Computed values

| Crystal | Space group | Method | Result |
|---|---|---|---|
| Mg5InGa | P4/mmm | DFT-r2SCAN | number of electrons in occupied 5s states per In atom 1.7; barycentre of the filled part of the In 5s band referenced to the Fermi energy -5.41 eV; number of electrons in occupied 5p states per In atom 3.3; barycentre of the filled part of the In 5p band referenced to the Fermi energy -2.61 eV; number of electrons in occupied 4s states per Ga atom 1.7; barycentre of the filled part of the Ga 4s band referenced to the Fermi energy -6.41 eV |
| orthorhombic Ag1 In2 Y2 | Amm2 | DFT-r2SCAN | number of electrons in occupied 5p states per In atom 2.4; barycentre of the filled part of the In 5p band referenced to the Fermi energy -2.21 eV |
| tetragonal Ag1 Sc4 | I4/mmm | DFT-r2SCAN | number of electrons in occupied 3d states per Sc atom 1.8; barycentre of the filled part of the Sc 3d band referenced to the Fermi energy -1.01 eV; number of electrons in occupied 4d states per Ag atom 9.7; barycentre of the filled part of the Ag 4d band referenced to the Fermi energy -5.37 eV |
| CaNb2F11 | Ibam | DFT-r2SCAN | number of electrons in occupied 4d states per Nb atom 2.3; barycentre of the filled part of the Nb 4d band referenced to the Fermi energy -7.46 eV; number of electrons in occupied 2p states per F atom 5.5; barycentre of the filled part of the F 2p band referenced to the Fermi energy -6.72 eV |